rutile GeO2 [P42/mnm], N on O's site next to Si on Ge's site by DFT-HSE06 (remark: shallow levels aren't counted) → lowest stable charge -1 e
Cu2O [Pn-3m], Cu vacancy by DFT-HSE06 (remark: shallow levels aren't counted) → lowest stable charge -1 e
baddeleyite (ZrO2), Sr–Sr defect pair (Sr_{Zr}–Sr_{Zr}) by DFT-HSE06 (remark: shallow levels aren't counted) → lowest stable charge -4 e
β-Si3N4, Si–C defect pair (Si_{N}–C_{N}) by DFT-HSE06 (remark: shallow levels aren't counted) → lowest stable charge -2 e
C [Fd-3m, cubic], Be-vacancy complex (V_{C}–Be_{C}) by DFT-HSE06 (remark: Be_C–v_C(-3) may not be converged; shallow levels aren't counted) → lowest stable charge -3 e
zinc-blende GaP [F-43m], O on P's site next to Te on P's site by DFT-HSE06 (remark: the host may rearrange around O_P–Te_P(0); shallow levels aren't counted) → lowest stable charge 0 e
monoclinic Ga2O3, O–In defect pair (O_{i}–In_{Ga}) by DFT-HSE06 (remark: shallow levels aren't counted) → lowest stable charge -2 e
wurtzite AlN, H–C defect pair (H_{i}–C_{N}) by DFT-HSE06 (remark: shallow levels aren't counted) → lowest stable charge -2 e
alpha-Al2O3 [R-3c, rhombohedral], Zr–F defect pair (Zr_{Al}–F_{O}) by DFT-HSE06 (remark: some electrons of F_O–Zr_Al(-3) may be the host's own; shallow levels aren't counted) → lowest stable charge -3 e
polar orthorhombic HfO2 [Pca2_1, orthorhombic], substitutional Ti on the Hf site (Ti_{Hf}) by DFT-HSE06 (remark: shallow levels aren't counted) → lowest stable charge -2 e
HfZrO4 [Pc], Al on Hf's site next to W on Hf's site, an ordered alloy by DFT-HSE06 (remark: some electrons of Al_Hf–W_Hf(-5) may be the host's own; Al_Hf–W_Hf(-5) may not be converged; shallow levels aren't counted) → lowest stable charge -5 e
diamond cubic Si [Fd-3m, cubic], Li–vacancy defect pair (Li_{i}–V_{Si}) by DFT-HSE06 (remark: the atom fills the vacancy; shallow levels aren't counted) → lowest stable charge -2 e
α-quartz SiO2 [P3221], Al on Si's site next to Mg on Si's site by DFT-HSE06 (remark: Al_Si–Mg_Si(-3) may not be converged; shallow levels aren't counted) → lowest stable charge -3 e
HfSiO4 [I41/amd], F on O's site next to P on Si's site by DFT-HSE06 (remark: some electrons of F_O–P_Si(-6) may be the host's own; F_O–P_Si(-6) may not be converged; the host may rearrange around F_O–P_Si(-6); shallow levels aren't counted) → lowest stable charge -6 e
anatase TiO2, H–Mg defect pair (H_{i}–Mg_{Ti}) by DFT-HSE06 (remark: shallow levels aren't counted) → lowest stable charge -1 e
wurtzite GaN [P63mc], Ca on Ga's site next to Mg on Ga's site by DFT-HSE06 (remark: shallow levels aren't counted) → lowest stable charge -2 e